Simulation summary

DFT (PBEsol) predicts that WTiO4 (space group Cmmm) (at 8 GPa) has a calculated band gap of 0.0 eV.